Calculations on SnTe₂ (tin ditelluride) in I4̄2d with r²SCAN + SOC yield a valence-band ΔSO of 0.75 eV, a spin splitting of the valence band of 11 meV, a VB spin-splitting coefficient α of 0.38 eV Å and a spin-splitting energy ΔE (CB) of 13 meV.

Calculations on Mg₂SeS in P4̄m2 with r²SCAN + SOC yield a valence-band ΔSO of 0.27 eV, a spin splitting of the valence band of 0.00 meV and a spin-splitting energy ΔE (CB) of 0.00 meV.

Calculations on HgCd₃Te₄ in P4̄3m with r²SCAN + SOC yield a valence-band ΔSO of 0.81 eV, a spin splitting of the valence band of 0.00 meV and a spin-splitting energy ΔE (CB) of 0.00 meV.

With r²SCAN + SOC, we obtain for ZnIn₂S₄ (ZIS) in P4̄2m a valence-band ΔSO of 0.065 eV, a spin splitting of the valence band of 0.00 meV and a spin-splitting energy ΔE (CB) of 0.00 meV.

With r²SCAN + SOC, we obtain for TlCaTeBr in R3m a valence-band ΔSO of 0.76 eV, a spin splitting of the valence band of 22 meV, a VB spin-splitting coefficient α of 0.40 eV Å and a spin-splitting energy ΔE (CB) of 570 meV.

With r²SCAN + SOC, we obtain for GaAl₂P₃ in Cc a valence-band ΔSO of 0.065 eV, a spin splitting of the valence band of 0.00 meV and a spin-splitting energy ΔE (CB) of 0.00 meV.

With r²SCAN + SOC, we obtain for Cd2SnSiAs4 in I-4 a valence-band ΔSO of 0.30 eV, a spin splitting of the valence band of 2 meV, a VB spin-splitting coefficient α of 0.22 eV Å and a spin-splitting energy ΔE (CB) of 0.00 meV.